Simulation summary

| Crystal | Symmetry | Method | Result |
|---|---|---|---|
| Co6Ir | P-3m1 | r2SCAN meta-GGA | highest magnetic moment on any atom 2.00 μB; spontaneous magnetization 1.74 T; absolute spin polarisation at the Fermi level 65 %; FM stabilisation energy against the most favourable competing order 56 meV per magnetic atom |
| Li3MgNiO2F3 | P4/nmm | r2SCAN meta-GGA | highest magnetic moment on any atom 1.58 μB; spontaneous magnetization 0.00 T; FM stabilisation energy against the most favourable competing order -126 meV per magnetic atom |
| Ti3V2Ge3 | P63/mcm | r2SCAN meta-GGA | highest magnetic moment on any atom 1.10 μB; spontaneous magnetization 0.00 T; absolute spin polarisation at the Fermi level 0.00 %; FM stabilisation energy against the most favourable competing order -51 meV per magnetic atom |
| CuZn2O3 | Pm | r2SCAN meta-GGA | highest magnetic moment on any atom 0.60 μB; spontaneous magnetization 0.00 T; FM stabilisation energy against the most favourable competing order -58 meV per magnetic atom |